Calculations on Gd2MgIrO6 in P21/c with DFT (r2SCAN) (remark: Some of its fitted couplings may be false, so none of these values can be relied on) yield a mean Gd spin magnetic moment including the spin polarization it induces of 7 μ_B and a mean Ir spin magnetic moment including the spin polarization it induces of 1 μ_B.
With r²SCAN+U, we obtain for Zn2FeTa2O8 in C2/c a mean Fe spin magnetic moment including the spin polarization it induces of 4 μ_B.
Calculations on TaZrFeO6 in P4_2nm with r²SCAN+U yield a mean Fe spin magnetic moment including the spin polarization it induces of 5 μ_B.
With r²SCAN+U+rVV10, we obtain for VCs2Br4F2 in C2/m a mean V spin magnetic moment including the spin polarization it induces of 1 μ_B.